## MgZn3Se4 (I-42m, No. 121), Ag substituting for Mg (AgMg)
r²SCAN, against HSE06's band edges results
EA − EV: 0.86 eV
deepest defect transition level, from the nearer of the VBM and CBM: 0.86 eV

## GaN, Ca substituting for Ga (CaGa)
r²SCAN, against HSE06's band edges results
EA − EV: 0.74 eV
deepest defect transition level, from the nearer of the VBM and CBM: 0.74 eV

## Li4Sr3Si2N6 (C2/m, No. 12), vacancy on the Li sublattice (VLi)
r²SCAN+rVV10, against HSE06's band edges results
EA − EV: 0.30 eV
deepest defect transition level, from the nearer of the VBM and CBM: 0.30 eV

## Zn4Te3Se (P-43m, No. 215), Bi substituting for Te (BiTe)
r²SCAN+rVV10, against HSE06's band edges results
EA − EV: 0.73 eV
deepest defect transition level, from the nearer of the VBM and CBM: 0.73 eV

## AgCuHgSiSe4 (I-4, No. 82), Ga substituting for Si (GaSi)
r²SCAN, against HSE06's band edges results
EA − EV: 0.08 eV
deepest defect transition level, from the nearer of the VBM and CBM: 0.08 eV